DFT results

* LiBH4 [Ama2], zinc at the boron position, sublattice concentration 1/8: PBEsol (remark: doubtful) change in cell volume per atom 4.040 %